Simulation summary

## HfOs<sub>4</sub>Zn<sub>2</sub>Ge [P4/mmm, No. 123]
DFT-HSE06 results
density of states within about 0.2 eV of the Fermi energy: 0.659 states/eV per atom
Hill-averaged shear modulus G<sub>H</sub>: 110.5 GPa
E<sub>Hill</sub>: 288.1 GPa
C<sub>11</sub>: 413.8 GPa
C<sub>12</sub>: 112.7 GPa
C<sub>13</sub>: 200.9 GPa

## monoclinic BaBiO<sub>3</sub> [C2/m, No. 12]
DFT-PBEsol results
density of states within about 0.2 eV of the Fermi energy: 0.056 states/eV per atom

## Pd<sub>2</sub>Ni<sub>3</sub>In<sub>3</sub> [P-62m, No. 189]
DFT-PBEsol results
density of states within about 0.2 eV of the Fermi energy: 0.501 states/eV per atom

## Fe<sub>3</sub>Ni<sub>2</sub> [P-3m1, No. 164], fixed Al<sub>3</sub>Ni<sub>2</sub> cell
DFT-r2SCAN results
density of states within about 0.2 eV of the Fermi energy: 0.678 states/eV per atom
spin polarisation near the Fermi level: -62.11 %
highest spin magnetic moment among all atomic sites: 3.166 μ_B
experimental value: unstrained Fe0.6Ni0.4 (alloy, Fm-3m): ordered moment 2.44 μB (polycrystal, for Fe, 298 K, disordered, neutron scattering)

## SrSc<sub>2</sub>FeO<sub>6</sub> [R-3, No. 148]
DFT (LDA) results
density of states within about 0.2 eV of the Fermi energy: 0.591 states/eV per atom
spin polarisation near the Fermi level: -100 %
highest spin magnetic moment among all atomic sites: 1.724 μ_B

## CaAgZn<sub>2</sub>Al [Imm2, No. 44], fixed SrAgZn<sub>2</sub>Al cell
DFT (LDA) results
density of states within about 0.2 eV of the Fermi energy: 0.500 states/eV per atom

## HgNi [Pm-3m], on the lattice of AuNi
r²SCAN+SOC results
density of states within about 0.2 eV of the Fermi energy: 0.534 states/eV per atom
highest spin magnetic moment among all atomic sites: 0.001 μ_B

## SnVS<sub>4</sub> [R3m, No. 160]
r²SCAN+rVV10 results
density of states within about 0.2 eV of the Fermi energy: 0.189 states/eV per atom
spin polarisation near the Fermi level: 58.25 %
highest spin magnetic moment among all atomic sites: 1.160 μ_B

## Mg<sub>2</sub>Y<sub>3</sub>Tl [P-3m1, No. 164]
DFT-PBEsol results
density of states within about 0.2 eV of the Fermi energy: 0.939 states/eV per atom
Hill-averaged shear modulus G<sub>H</sub>: 28.12 GPa
E<sub>Hill</sub>: 71.38 GPa
C<sub>11</sub>: 106.2 GPa
C<sub>12</sub>: 32.33 GPa
C<sub>13</sub>: 17.84 GPa

## PtCu<sub>5</sub>Co<sub>4</sub> [P3m1, No. 156]
DFT-HSE06 results
density of states within about 0.2 eV of the Fermi energy: 0.298 states/eV per atom
spin polarisation near the Fermi level: -23.53 %
highest spin magnetic moment among all atomic sites: 2.123 μ_B

## Hf4Ru3Ir, (100) film, about 11 Å thick ({110} on the underlying cubic axes)
DFT-PBEsol results
density of states within about 0.2 eV of the Fermi energy: 0.516 states/eV per atom

## In<sub>2</sub>GaTe<sub>3</sub> [P-3m1, No. 164], (0001) plane strained biaxially by +2%
DFT-PBEsol results
density of states within about 0.2 eV of the Fermi energy: 0.390 states/eV per atom
intraband plasma frequency ω<sub>p</sub> (isotropic average): 5.656 eV
in-plane Drude plasma frequency: 5.729 eV
bare c-axis plasma frequency ω<sub>p</sub>,c: 5.506 eV
direction-averaged ρλ: 14.53 10⁻¹⁶ Ω m²
ρ<sub>0λ</sub> within the basal plane: 13.97 10⁻¹⁶ Ω m²

## LiCu6Ge [P-6m2], on the lattice of PdCu6Ge
DFT-PBEsol results
density of states within about 0.2 eV of the Fermi energy: 0.296 states/eV per atom

## InSn<sub>2</sub> [I4/mmm, No. 139]
DFT-HSE06 results
density of states within about 0.2 eV of the Fermi energy: 0.468 states/eV per atom

## Ba<sub>2</sub>Sr<sub>6</sub>Au [Fm-3m, No. 225]
DFT-r2SCAN results
remark: doubtful
density of states within about 0.2 eV of the Fermi energy: 1.216 states/eV per atom

## Pt3Cu4 [R3m], +2% biaxial strain in the (0001) plane
HSE12s results
density of states within about 0.2 eV of the Fermi energy: 0.336 states/eV per atom

## MgPd<sub>3</sub>Ag<sub>2</sub> [P-3m1, No. 164]
WC results
density of states within about 0.2 eV of the Fermi energy: 0.214 states/eV per atom

## SrCaIr2Al6 [Amm2]
DFT-r2SCAN results
density of states within about 0.2 eV of the Fermi energy: 0.493 states/eV per atom

## HfTaSeTe3 [Pm], +2% biaxial strain in the (001) plane
N12 results
density of states within about 0.2 eV of the Fermi energy: 0.499 states/eV per atom

## Nb2V2CN3 [Pm]
DFT-r2SCAN results
density of states within about 0.2 eV of the Fermi energy: 0.493 states/eV per atom

## Al<sub>2</sub>B [P-3m1, No. 164]
WC results
density of states within about 0.2 eV of the Fermi energy: 0.267 states/eV per atom

## Hf<sub>5</sub>Cd<sub>4</sub>Al [P4/mmm, No. 123], (001) plane strained biaxially by +1%
r²SCAN+SOC results
density of states within about 0.2 eV of the Fermi energy: 0.847 states/eV per atom

## Nb<sub>5</sub>CoZn<sub>4</sub> [P4/mmm, No. 123]
DFT-HSE06 results
density of states within about 0.2 eV of the Fermi energy: 0.429 states/eV per atom
spin polarisation near the Fermi level: 5.87 %
highest spin magnetic moment among all atomic sites: 1.887 μ_B

## Sc<sub>2</sub>RuPd [Fm-3m, No. 225], fixed Sc<sub>2</sub>RuNi cell
HLE17 results
density of states within about 0.2 eV of the Fermi energy: 0.467 states/eV per atom
Fermi-surface average of v<sub>F</sub>: 4.393 10⁵ m/s

## Au<sub>3</sub>PO<sub>6</sub> [Cmmm, No. 65]
DFT-r2SCAN results
remark: doubtful
density of states within about 0.2 eV of the Fermi energy: 0.261 states/eV per atom

## MnPd2Pb [Fm-3m], +1.2% biaxial strain in the (001) plane
DFT (LDA) results
density of states within about 0.2 eV of the Fermi energy: 0.575 states/eV per atom
Fermi-surface average of v<sub>F</sub>: 5.341 10⁵ m/s
spin polarisation near the Fermi level: -7.61 %
highest spin magnetic moment among all atomic sites: 3.936 μ_B

## Ni<sub>2</sub>B [I4/mcm, No. 140], (001) plane strained biaxially by +2%
HSE03 results
density of states within about 0.2 eV of the Fermi energy: 0.450 states/eV per atom
energy difference ΔE with respect to the unstrained lattice: 9.764 meV atom⁻¹
mean in-plane normal stress in the tension-positive convention: 8.616 GPa

## CaMgAuAl [C2/m]
HSE12s results
density of states within about 0.2 eV of the Fermi energy: 0.373 states/eV per atom

## Sn2Si3C3 [Pm], -0.5% biaxial strain in the (100) plane
DFT-HSE06 results
density of states within about 0.2 eV of the Fermi energy: 0.159 states/eV per atom
energy difference ΔE with respect to the unstrained lattice: 0.545 meV atom⁻¹
mean in-plane normal stress in the tension-positive convention: -1.059 GPa

## V<sub>5</sub>Ir [Cmmm, No. 65]
DFT-PBEsol results
density of states within about 0.2 eV of the Fermi energy: 0.648 states/eV per atom
Hill-averaged shear modulus G<sub>H</sub>: 102.8 GPa
E<sub>Hill</sub>: 270.0 GPa
Poisson's ratio (Voigt–Reuss–Hill average): 0.313
longitudinal acoustic velocity (polycrystalline average): 6.290 km/s
isotropic aggregate V<sub>S</sub>: 3.281 km/s

## GeSi<sub>7</sub>C<sub>2</sub> [Cm, No. 8], fixed SnSi<sub>7</sub>C<sub>2</sub> cell
DFT (LDA) results
density of states within about 0.2 eV of the Fermi energy: 0.038 states/eV per atom

## CoPt<sub>2</sub>Pd<sub>2</sub> [I4mm, No. 107], fixed CoPt<sub>2</sub>Ni<sub>2</sub> cell
mBEEF results
density of states within about 0.2 eV of the Fermi energy: 1.097 states/eV per atom
spin polarisation near the Fermi level: -12.09 %
highest spin magnetic moment among all atomic sites: 2.039 μ_B